Calculations on RbUO3Cl (P21/m, no. 11) with HSE yield a calculated least direct gap of 3.82 eV and a calculated band gap with spin-orbit coupling of 3.23 eV.

Experiment gives MgZn2 (η', distorted Ni2In (B8_2) type, P21/m) a density of 4.34 g/cm³ (density from lattice constants, precipitate in Al-Zn-Mg alloy, electron diffraction). Calculations on eta-MgZn2 (P63/mmc, no. 194) with r²SCAN yield a density of 5.36 g/cm³, a cohesive energy of 1.72 eV/atom and a states at Fermi level of 0.21 per eV per atom.

With r2SCAN+D4, averaged at 300 K, we obtain for Ga2PSCl (P3m1, no. 156) a mean hole mass of 0.80 mₑ.

Calculations on VO (Pbcm) with r2SCAN+U yield a net magnetic moment of 0.00 μB/atom.